| Compound | Symmetry | Method | Formation energy [eV/atom] |
|---|---|---|---|
| Cu2SnSe2Br2 | R-3m | DFT (r2SCAN) | -0.37 |
| K3P11 | Pbcn | r2SCAN+rVV10 | -0.37 |
| NiRuAl2 | I-4m2 | MACE-MPA-0 (machine-learned potential) | -0.51 |
| MgGe2 | R-3m | DFT (PBEsol) | -0.07 |
| BaBi2S4 | P-6 | r2SCAN+rVV10 | -1.08 |
| HfTeS | P3m1 | rev-vdW-DF2 | -1.21 |
| Au4Ag3 | I4/mmm | DFT (r2SCAN) | -0.04 |
| ZnMg4SeTe4 | Imm2 | PET-OMat-S (machine-learned potential) | -0.86 |
| Ti3Co2Au | P4/mmm | DFT (r2SCAN) | -0.37 |
| CaRuIr2Ga4 | R-3m | DFT (r2SCAN) | -0.53 |
| NaFeO(SeO3) | Pbca | r2SCAN+U+rVV10 | -1.47 |
| FeVO4 | P-1 | r2SCAN+U+rVV10 | -2.05 |
| NH4KI2 | I41/amd | DFT (r2SCAN) | -0.77 |
| Cu2C | P-3m1 | DFT (r2SCAN) | 0.02 |
| Ba3Zn6Si4TeO20 | C2/m | DFT (r2SCAN) | -2.45 |
| La2CuSe | Cmcm | r2SCAN+rVV10 | -1.15 |